Formula; Symmetry; Case; Functional; Remark; Result
Ba1 O16 Ta6; Amm2, no. 38; free holes; HSE06+SOC; -; "absolute Seebeck coefficient S(T = 900 K) at doping level N = 1e+18 cm⁻³ 745 uV/K; absolute Seebeck coefficient S(T = 900 K) at doping level N = 1e+19 cm⁻³ 546 uV/K; absolute Seebeck coefficient S(T = 900 K) at doping level N = 1e+20 cm⁻³ 349 uV/K; absolute Seebeck coefficient S(T = 900 K) at doping level N = 1e+21 cm⁻³ 162 uV/K"
Ca1 Lu2 O4; Pnma, no. 62; electron carriers; HSE06+SOC; -; "absolute Seebeck coefficient S(T = 900 K) at doping level N = 1e+18 cm⁻³ -610 uV/K; absolute Seebeck coefficient S(T = 900 K) at doping level N = 1e+19 cm⁻³ -412 uV/K; absolute Seebeck coefficient S(T = 900 K) at doping level N = 1e+20 cm⁻³ -220 uV/K; absolute Seebeck coefficient S(T = 900 K) at doping level N = 1e+21 cm⁻³ -70 uV/K"
Ba1 H2 O4 Sn2; P21/m, no. 11; free holes; HSE06+SOC; -; "absolute Seebeck coefficient S(T = 900 K) at doping level N = 1e+18 cm⁻³ 714 uV/K; absolute Seebeck coefficient S(T = 900 K) at doping level N = 1e+19 cm⁻³ 516 uV/K; absolute Seebeck coefficient S(T = 900 K) at doping level N = 1e+20 cm⁻³ 318 uV/K; absolute Seebeck coefficient S(T = 900 K) at doping level N = 1e+21 cm⁻³ 126 uV/K"
Cl3 Hg1 Na1; Pnma, no. 62; electron carriers; HSE06+SOC; -; "absolute Seebeck coefficient S(T = 900 K) at doping level N = 1e+18 cm⁻³ -558 uV/K; absolute Seebeck coefficient S(T = 900 K) at doping level N = 1e+19 cm⁻³ -361 uV/K; absolute Seebeck coefficient S(T = 900 K) at doping level N = 1e+20 cm⁻³ -174 uV/K; absolute Seebeck coefficient S(T = 900 K) at doping level N = 1e+21 cm⁻³ -44 uV/K"
HoAgTe2; P-421m; electrons; r²SCAN+SOC; The undoped crystal's own electrons and holes change the coefficient by 10 μV/K or more up to 10¹⁸ per cm³ at 900 K, and the second set's often at heavier doping and lower temperature too. Those values hang on the gap, and on giving electrons and holes the same relaxation time. r2SCAN usually makes a gap too narrow. In the DFT code and without spin-orbit coupling, HSE06 gives these bands a gap of 1.42 eV; "absolute Seebeck coefficient S(T = 900 K) at doping level N = 1e+18 cm⁻³ -628 uV/K; absolute Seebeck coefficient S(T = 900 K) at doping level N = 1e+19 cm⁻³ -474 uV/K; absolute Seebeck coefficient S(T = 900 K) at doping level N = 1e+20 cm⁻³ -284 uV/K; absolute Seebeck coefficient S(T = 900 K) at doping level N = 1e+21 cm⁻³ -130 uV/K"
Bi4 Ge3 O12; I-43d, no. 220; electron carriers; r²SCAN+SOC; -; "absolute Seebeck coefficient S(T = 900 K) at doping level N = 1e+18 cm⁻³ -760 uV/K; absolute Seebeck coefficient S(T = 900 K) at doping level N = 1e+19 cm⁻³ -562 uV/K; absolute Seebeck coefficient S(T = 900 K) at doping level N = 1e+20 cm⁻³ -363 uV/K; absolute Seebeck coefficient S(T = 900 K) at doping level N = 1e+21 cm⁻³ -165 uV/K"
Cd2 Hg1 Te3; Cmc21, no. 36; electron carriers; HSE06+SOC; -; "absolute Seebeck coefficient S(T = 900 K) at doping level N = 1e+18 cm⁻³ -308 uV/K; absolute Seebeck coefficient S(T = 900 K) at doping level N = 1e+19 cm⁻³ -142 uV/K"
Ba3 Hf1 O9 Ti2; P-3m1, no. 164; free holes; HSE06+SOC; -; "absolute Seebeck coefficient S(T = 900 K) at doping level N = 1e+18 cm⁻³ 848 uV/K; absolute Seebeck coefficient S(T = 900 K) at doping level N = 1e+19 cm⁻³ 650 uV/K; absolute Seebeck coefficient S(T = 900 K) at doping level N = 1e+20 cm⁻³ 452 uV/K; absolute Seebeck coefficient S(T = 900 K) at doping level N = 1e+21 cm⁻³ 254 uV/K"
Cd1 Cu2 Ge1 S3 Se1; Cm, no. 8; free holes; r²SCAN+SOC; The undoped crystal's own electrons and holes change the coefficient by 10 μV/K or more up to 10¹⁸ per cm³ at 600 K and up to 10¹⁹ at 900 K, and the second set's often at heavier doping and lower temperature too. Those values, of which some even have their sign reversed, hang on the gap, and on giving electrons and holes the same relaxation time. r2SCAN usually makes a gap too narrow. HSE06 gives these bands a gap of 1.40 eV; "absolute Seebeck coefficient S(T = 900 K) at doping level N = 1e+18 cm⁻³ -108 uV/K; absolute Seebeck coefficient S(T = 900 K) at doping level N = 1e+19 cm⁻³ 470 uV/K; absolute Seebeck coefficient S(T = 900 K) at doping level N = 1e+20 cm⁻³ 367 uV/K; absolute Seebeck coefficient S(T = 900 K) at doping level N = 1e+21 cm⁻³ 183 uV/K"
B2 BaS; -; free holes; HSE06+SOC; -; "absolute Seebeck coefficient S(T = 900 K) at doping level N = 1e+18 cm⁻³ 764 uV/K; absolute Seebeck coefficient S(T = 900 K) at doping level N = 1e+19 cm⁻³ 566 uV/K; absolute Seebeck coefficient S(T = 900 K) at doping level N = 1e+20 cm⁻³ 370 uV/K; absolute Seebeck coefficient S(T = 900 K) at doping level N = 1e+21 cm⁻³ 193 uV/K"
Fe1 H6 Sr2; Fm-3m, no. 225; electron carriers; HSE06+SOC; -; "absolute Seebeck coefficient S(T = 900 K) at doping level N = 1e+18 cm⁻³ -790 uV/K; absolute Seebeck coefficient S(T = 900 K) at doping level N = 1e+19 cm⁻³ -591 uV/K; absolute Seebeck coefficient S(T = 900 K) at doping level N = 1e+20 cm⁻³ -394 uV/K; absolute Seebeck coefficient S(T = 900 K) at doping level N = 1e+21 cm⁻³ -200 uV/K"
Ag1 Cu1 In2 S4; I-42m, no. 121; electron carriers; r²SCAN+SOC; The undoped crystal's own electrons and holes change the coefficient by 10 μV/K or more up to 10¹⁸ per cm³ at 600 K and up to 10¹⁹ at 900 K, and the second set's often at heavier doping and lower temperature too. Those values hang on the gap, and on giving electrons and holes the same relaxation time. r2SCAN usually makes a gap too narrow. HSE06 gives these bands a gap of 1.09 eV; "absolute Seebeck coefficient S(T = 900 K) at doping level N = 1e+18 cm⁻³ -139 uV/K; absolute Seebeck coefficient S(T = 900 K) at doping level N = 1e+19 cm⁻³ -154 uV/K; absolute Seebeck coefficient S(T = 900 K) at doping level N = 1e+20 cm⁻³ -78 uV/K"
layered double perovskite Cs4CdSb2Cl12; -; electron carriers; r²SCAN+SOC; -; "absolute Seebeck coefficient S(T = 900 K) at doping level N = 1e+18 cm⁻³ -635 uV/K; absolute Seebeck coefficient S(T = 900 K) at doping level N = 1e+19 cm⁻³ -436 uV/K; absolute Seebeck coefficient S(T = 900 K) at doping level N = 1e+20 cm⁻³ -240 uV/K; absolute Seebeck coefficient S(T = 900 K) at doping level N = 1e+21 cm⁻³ -43 uV/K"
perovskite CsCdF3; -; electron carriers; r²SCAN+SOC; -; "absolute Seebeck coefficient S(T = 900 K) at doping level N = 1e+18 cm⁻³ -527 uV/K; absolute Seebeck coefficient S(T = 900 K) at doping level N = 1e+19 cm⁻³ -330 uV/K; absolute Seebeck coefficient S(T = 900 K) at doping level N = 1e+20 cm⁻³ -149 uV/K"
sulvanite-type Cu3TaSe4; P-43m, no. 215; electron carriers; HSE06+SOC; -; "absolute Seebeck coefficient S(T = 900 K) at doping level N = 1e+18 cm⁻³ -740 uV/K; absolute Seebeck coefficient S(T = 900 K) at doping level N = 1e+19 cm⁻³ -542 uV/K; absolute Seebeck coefficient S(T = 900 K) at doping level N = 1e+20 cm⁻³ -343 uV/K; absolute Seebeck coefficient S(T = 900 K) at doping level N = 1e+21 cm⁻³ -148 uV/K"
Br2 Nb1 Se2; P-1, no. 2; free holes; r²SCAN+SOC; The undoped crystal's own electrons and holes change the coefficient by 10 μV/K or more up to 10¹⁸ per cm³ at 900 K, and the second set's often at heavier doping and lower temperature too. Those values hang on the gap, and on giving electrons and holes the same relaxation time. r2SCAN usually makes a gap too narrow. HSE06 gives these bands a gap of 1.84 eV; "absolute Seebeck coefficient S(T = 900 K) at doping level N = 1e+18 cm⁻³ 430 uV/K; absolute Seebeck coefficient S(T = 900 K) at doping level N = 1e+19 cm⁻³ 537 uV/K; absolute Seebeck coefficient S(T = 900 K) at doping level N = 1e+20 cm⁻³ 343 uV/K; absolute Seebeck coefficient S(T = 900 K) at doping level N = 1e+21 cm⁻³ 141 uV/K"
scheelite-type PrAsO4; -; electron carriers; r²SCAN+SOC; -; "absolute Seebeck coefficient S(T = 900 K) at doping level N = 1e+18 cm⁻³ -772 uV/K; absolute Seebeck coefficient S(T = 900 K) at doping level N = 1e+19 cm⁻³ -574 uV/K; absolute Seebeck coefficient S(T = 900 K) at doping level N = 1e+20 cm⁻³ -377 uV/K; absolute Seebeck coefficient S(T = 900 K) at doping level N = 1e+21 cm⁻³ -185 uV/K"
Bi1 Pt1 Sc1; F-43m, no. 216; free holes; r²SCAN+SOC; The undoped crystal's own electrons and holes change the coefficient by 10 μV/K or more up to 10¹⁹ per cm³ at 300 K, up to 10²⁰ at 600 K and up to 10²⁰ at 900 K, and the second set's often at heavier doping and lower temperature too. Those values, of which some even have their sign reversed, hang on the gap, and on giving electrons and holes the same relaxation time. HSE06 gives these bands no gap; "absolute Seebeck coefficient S(T = 900 K) at doping level N = 1e+18 cm⁻³ -3 uV/K; absolute Seebeck coefficient S(T = 900 K) at doping level N = 1e+19 cm⁻³ 15 uV/K; absolute Seebeck coefficient S(T = 900 K) at doping level N = 1e+20 cm⁻³ 119 uV/K; absolute Seebeck coefficient S(T = 900 K) at doping level N = 1e+21 cm⁻³ 75 uV/K"
AgAuAl2O4; P-6m2; holes; r²SCAN+SOC; The undoped crystal's own electrons and holes change the coefficient by 10 μV/K or more up to 10¹⁸ per cm³ at 600 K and up to 10¹⁹ at 900 K, and the second set's often at heavier doping and lower temperature too. Those values hang on the gap, and on giving electrons and holes the same relaxation time. r2SCAN usually makes a gap too narrow. HSE06 gives these bands a gap of 1.36 eV; "absolute Seebeck coefficient S(T = 900 K) at doping level N = 1e+19 cm⁻³ 351 uV/K; absolute Seebeck coefficient S(T = 900 K) at doping level N = 1e+20 cm⁻³ 365 uV/K; absolute Seebeck coefficient S(T = 900 K) at doping level N = 1e+21 cm⁻³ 180 uV/K"
CsSrF3; Pm-3m; holes; r²SCAN+SOC; -; "absolute Seebeck coefficient S(T = 900 K) at doping level N = 1e+18 cm⁻³ 925 uV/K; absolute Seebeck coefficient S(T = 900 K) at doping level N = 1e+19 cm⁻³ 727 uV/K; absolute Seebeck coefficient S(T = 900 K) at doping level N = 1e+20 cm⁻³ 529 uV/K; absolute Seebeck coefficient S(T = 900 K) at doping level N = 1e+21 cm⁻³ 330 uV/K"
O3 S1; P21/c, no. 14; free holes; r²SCAN+SOC; -; "absolute Seebeck coefficient S(T = 900 K) at doping level N = 1e+18 cm⁻³ 835 uV/K; absolute Seebeck coefficient S(T = 900 K) at doping level N = 1e+19 cm⁻³ 636 uV/K; absolute Seebeck coefficient S(T = 900 K) at doping level N = 1e+20 cm⁻³ 438 uV/K; absolute Seebeck coefficient S(T = 900 K) at doping level N = 1e+21 cm⁻³ 243 uV/K"
B3 H12 Li2 Rb1; P6222, no. 180; free holes; r²SCAN+SOC; -; "absolute Seebeck coefficient S(T = 900 K) at doping level N = 1e+18 cm⁻³ 787 uV/K; absolute Seebeck coefficient S(T = 900 K) at doping level N = 1e+19 cm⁻³ 589 uV/K; absolute Seebeck coefficient S(T = 900 K) at doping level N = 1e+20 cm⁻³ 392 uV/K; absolute Seebeck coefficient S(T = 900 K) at doping level N = 1e+21 cm⁻³ 210 uV/K"
PtAlTaO6; P42nm; electrons; r²SCAN+SOC; -; "absolute Seebeck coefficient S(T = 900 K) at doping level N = 1e+18 cm⁻³ -652 uV/K; absolute Seebeck coefficient S(T = 900 K) at doping level N = 1e+19 cm⁻³ -456 uV/K; absolute Seebeck coefficient S(T = 900 K) at doping level N = 1e+20 cm⁻³ -276 uV/K; absolute Seebeck coefficient S(T = 900 K) at doping level N = 1e+21 cm⁻³ -153 uV/K"
Bi2 O1 S2; Cmc21, no. 36; electron carriers; r²SCAN+SOC; The undoped crystal's own electrons and holes change the coefficient by 10 μV/K or more up to 10¹⁸ per cm³ at 900 K, and the second set's often at heavier doping and lower temperature too. Those values hang on the gap, and on giving electrons and holes the same relaxation time. r2SCAN usually makes a gap too narrow. HSE06 gives these bands a gap of 1.29 eV; "absolute Seebeck coefficient S(T = 900 K) at doping level N = 1e+18 cm⁻³ -532 uV/K; absolute Seebeck coefficient S(T = 900 K) at doping level N = 1e+19 cm⁻³ -359 uV/K; absolute Seebeck coefficient S(T = 900 K) at doping level N = 1e+20 cm⁻³ -192 uV/K; absolute Seebeck coefficient S(T = 900 K) at doping level N = 1e+21 cm⁻³ -110 uV/K"